GGA-PBE predicts that monoclinic potassium hexabromostannate has a unit cell volume of 653.4 Å³ and a number of atoms in the cell of 18. optB88-vdW predicts that Ba2 F2 Fe2 O1 Se2 (No. 139) has a unit cell volume of 342.0 Å³, a number of formula units Z of 2 and a volume per atom of 19.00 Å³. GGA-PBE predicts that HgAs2O6 (P-31m) has a unit cell volume (9 atoms) of 109.0 Å³. r²SCAN predicts that Zr5W2Ge2C6 (P63/mmc) has a unit cell volume of 409.8 Å³ and a number of formula units Z of 2. PBE+U gives Gd3Rh5B2 (P4/mbm) a unit cell volume of 323.8 Å³, a number of formula units Z of 2 and a volume per atom of 16.19 Å³. GGA-PBEsol gives Al2 As2 In1 Sb1 (No. 119) a unit cell volume (12 atoms) of 320.3 Å³. r2SCAN+rVV10 gives UOF4 (R3m) a unit cell volume (hexagonal axes, 54 atoms) of 841.9 Å³. GFN1-xTB (tight binding) gives tin germanide (SnGe) (No. 12) a unit cell volume of 158.2 Å³ and a number of formula units Z of 4. r²SCAN gives warwickite MgGaO(BO$_3$) a unit cell volume (Z = 4) of 262.6 Å³ and a volume per atom of 9.380 Å³. r2SCANh predicts that Pb1 Se1 Sn4 Te4 (No. 107) has a unit cell volume of 646.1 Å³ and a number of formula units Z of 2. r²SCAN gives As1 Lu1 O3 (No. 62) a unit cell volume of 265.4 Å³, a number of formula units Z of 4 and a volume per atom of 13.27 Å³. GGA-PBEsol gives Ge11 Sn5 (No. 156) a unit cell volume of 422.6 Å³ and a number of atoms in the cell of 16. GGA-PBE predicts that sodium antimonide (NaSb) (No. 227) has a unit cell volume of 451.4 Å³, a number of atoms in the cell of 16 and a volume per atom of 28.21 Å³. N12 predicts that the Ti-Nb-Ir compound TiNb$_5$Ir$_2$ (No. 115) has a unit cell volume (8 atoms) of 132.0 Å³ and a volume per atom of 16.50 Å³. r²SCAN predicts that Ag3Al4 (R-3m) has a unit cell volume (hexagonal axes, 21 atoms) of 345.3 Å³. GGA-PBE predicts that hafnium ruthenium silicide (HfRuSi$_2$) (No. 51) has a unit cell volume of 125.3 Å³ and a number of atoms in the cell of 8. r2SCAN+D3(BJ) predicts that Cd1 Mg1 S1 Se1 (No. 6) has a unit cell volume (8 atoms) of 202.4 Å³ and a volume per atom of 25.31 Å³. GGA-PBE gives VWMo2Si8 (I-4m2) a unit cell volume of 323.5 Å³ and a number of atoms in the cell of 24. PW91 predicts that tin dioxide (No. 1) has a unit cell volume of 318.9 Å³, a number of atoms in the cell of 12 and a volume per atom of 26.58 Å³. r2SCAN+rVV10 gives lithium tin sulfide (Li$_2$SnS$_3$) (No. 12) a unit cell volume of 431.5 Å³ and a number of atoms in the cell of 24. PET-OMAD-S (machine-learned potential) gives fluorite-type lutetium dihydride a unit cell volume (12 atoms) of 122.8 Å³ and a volume per atom of 10.23 Å³. optB88-vdW gives cadmium mercury sulfide (CdHgS$_2$) (No. 156) a unit cell volume of 107.2 Å³, a number of formula units Z of 1 and a volume per atom of 26.80 Å³. SevenNet-0 (machine-learned potential) gives AgAlSiSe4 (I-4) a unit cell volume of 358.6 Å³ and a number of atoms in the cell of 14. LDA predicts that Ge1 Mg1 N4 Si2 (No. 82) has a unit cell volume of 178.8 Å³ and a number of atoms in the cell of 16.